Simulation summary

Within GGA-PBEsol, trigonal Be<sub>6</sub>S<sub>5</sub>O in P31m, #157 is found to have a volume per atom of 12.7 Å^3/atom.

Cu2ZrSe2S in C2/m was studied in r2SCAN with spin–orbit coupling (remark: The undoped crystal's own electrons and holes change the coefficient by 10 μV/K or more up to 10¹⁸ per cm³ at 600 K and up to 10¹⁹ at 900 K, and the second set's often at heavier doping and lower temperature too. Those values hang on the gap, and on giving electrons and holes the same relaxation time. r2SCAN usually makes a gap too narrow), where its S (undoped, highest-σ direction, 300 K) equals 231 μV/K, its S (undoped, highest-σ direction, 600 K) equals -22 μV/K, its S (undoped, highest-σ direction, 900 K) equals -67 μV/K, its 300 K undoped thermopower along the axis of second-highest σ equals -257 μV/K, its 600 K undoped thermopower along the axis of second-highest σ equals -208 μV/K and its 900 K undoped thermopower along the axis of second-highest σ equals -121 μV/K.

Within r2SCAN+rVV10, tetragonal Nb<sub>2</sub>Te in P4/nmm, #129 is found to have a small-sphere absorption in water over the 400–700 nm range of 12 μm²/μm³ and a small-sphere absorption in water over the 700–1350 nm range of 4.2 μm²/μm³.

Within r²SCAN, TiCrAlC in P-3m1 is found to have a worst-axis ρ<sub>0λ</sub> of 82.7 ×10⁻¹⁶ Ω m².

Within r²SCAN, hexagonal lithium tetrahydridoborate is found to have a powder SHG coefficient of 0.10 pm/V, a maximum second-order NLO coefficient d for co-polarized fundamental and SH waves of 0.11 pm/V and a Miller's rule coefficient Δ of 0.039 pm/V.

Within r2SCAN+U, cubic Mg<sub>6</sub>CrO<sub>8</sub> in Fm-3m, #225 is found to have an effective density of states in the valence band at 300 K of 7.9e+20 per cm³, a ΔE to next VB (same spin) of 0.00 eV and an absolute energy difference between the majority- and minority-spin VBMs of 0.77 eV.

Within r2SCAN+rVV10, Lu(OH)2Cl in Pnma is found to have a K/μ of 1.70, a P-wave velocity V<sub>P</sub> of 4.40 km s⁻¹, a transverse sound velocity of 2.52 km s⁻¹, a mean sound velocity v<sub>m</sub> of 2.80 km s⁻¹, a T<sub>D</sub> of 373 K and a glass limit of κ<sub>lat</sub> of 1.0 W/m-K.

Within r2SCAN+U, trigonal Mn<sub>2</sub>PtO<sub>6</sub> in P321, #150 is found to have a nearest-neighbour Mn–O distance of 1.90 Å and a nearest-neighbour Pt–O distance of 1.97 Å.

Within r²SCAN, V6W3Mo in P21/m is found to have an average net Bader charge per V atom of 0.60 e, an average net Bader charge per W atom of -0.93 e and an average net Bader charge per Mo atom of -0.79 e.

Within MACE-MPA-0 (machine-learned potential), tetragonal BaSc<sub>2</sub>O<sub>2</sub> in I4/mmm, #139 is found to have a Voigt–Reuss–Hill shear modulus of 22.49 GPa, a Hill Young's modulus E<sub>H</sub> of 54.98 GPa, a second-order elastic constant C<sub>11</sub> of 88.20 GPa, a second-order elastic constant C<sub>12</sub> of 31.80 GPa, a second-order elastic constant C<sub>13</sub> of 19.70 GPa and a second-order elastic constant C<sub>33</sub> of 29.13 GPa.

hexagonal Sc<sub>4</sub>InN<sub>3</sub> in P6<sub>3</sub>/mmc, #194 was studied in r²SCAN, where its optical dielectric constant (real part, 633 nm) equals -0.03 and its optical dielectric constant (imaginary part, 633 nm) equals 7.7.

cubic TaNi<sub>2</sub>In in Fm-3m, #225 was studied in GGA-PBEsol, where its lowest ω<sub>opt</sub>(Γ) (< 0 if imaginary) equals 138.7 1/cm, its electron-phonon coupling constant λ equals 0.571 and its electron mean free path at 300 K equals 3.266 nm.

orthorhombic CsCuHgF<sub>6</sub> in Imma, #74 was studied in r²SCAN, where its ΔE<sub>hull</sub> equals 0.0 meV per atom, its cohesive energy of the solid equals 3.17 eV atom⁻¹, its density ρ equals 5.73 g cm⁻³ and its formation energy per atom including spin-orbit coupling equals -2.020 eV atom⁻¹.

Ag2IrO4 in C2/m was studied in r²SCAN, where its shear modulus μ equals 38.9 GPa, its Young's modulus (Y) equals 105 GPa, its negative ratio of transverse to axial strain equals 0.35, its density ρ equals 8.80 g cm⁻³, its bulk modulus equals 105 GPa and its universal anisotropy index A^U equals 1.8.

Within r2SCAN+rVV10 with HSE06 band edges, O<sub>S</sub> in orthorhombic Rb<sub>2</sub>Pt<sub>3</sub>S<sub>4</sub> in Fmmm, #69 is found to have an ε(0/+1) − E<sub>v</sub> of 0.09 eV, a donor ionization energy (0/+1) of 2.28 eV, an acceptor ionization energy (−1/0) of 2.27 eV and an E<sub>c</sub> − ε(−1/0) of 0.09 eV.

SrInI3 in Cmcm was studied in r2SCAN+rVV10, where its ΔE<sub>f</sub> equals -1.35 eV atom⁻¹.